{"compound": "GeMgSe2", "space_group": "Cmc21", "method": "DFT-PBEsol", "unit cell volume [Å³]": 403.1, "number of atoms in the cell": 16}